Computed values

tetragonal HfMnAu₄ intermetallic in P4/mmm by HSE06 => unit cell volume (Z = 1) 107.3 Å³
hexagonal Bi in P6/mmm by r2SCAN+rVV10 => volume of the unit cell 32.54 Å³, number of atoms in the cell 1
orthorhombic Gd₃MoO₇ (gadolinium molybdenum oxide) in P2₁2₁2₁ by r2SCAN+U => unit cell volume (Z = 4) 591.4 Å³
orthorhombic Eu₂SmAl intermetallic in Imma by PBE+U => cell volume V 532.0 Å³, number of atoms in the cell 16